* orthorhombic KBi(C2O4)2·5H2O in No. 43: DFT-HSE06 computed energy gap 4.24 eV
* FrRb2Ag3As2 in R-3m: DD-r²SCANH computed energy gap 2.20 eV
* K2AgMnBr6 in C2/m, no spin: DFT-PBEsol computed energy gap 0.00 eV
* monoclinic LaY2N3 in No. 12: DFT-HSE06 computed energy gap 1.07 eV